At the r²SCAN level, the 119Sn Mössbauer resonance in Sn2Nb8Ge (space group C2/m) shows a Sn IS vs. CaSnO3 or SnO2 of 1.49 mm/s, a Sn quadrupole splitting of -0.15 mm/s, an EFG Vzz (Sn) of 1.73 ×10²¹ V/m² and a quadrupole asymmetry parameter for tin of 0.40.